Simulation summary

At the DFT (PBEsol) level, TiCoPtZn (F-43m) shows a current-weighted electron mean free path at 300 K of 5.5 nm and an absolute spin polarisation of the current of 0.0 %.
At the DFT (PBEsol) level, cubic AuMn3N (Pm-3m) shows a current-weighted electron mean free path at 300 K of 6.4 nm and a transport spin polarization P (majority minus minority) of 6 %.
At the DFT (PBEsol) level, η-diiron carbide shows a current-weighted electron mean free path at 300 K of 6.1 nm and a transport spin polarization P (majority minus minority) of 48 %.
According to DFT (PBEsol), Mn$_5$Ge$_3$ (P6$_3$/mcm) has a current-weighted electron mean free path at 300 K of 4.0 nm and a transport spin polarization P (majority minus minority) of 71 %.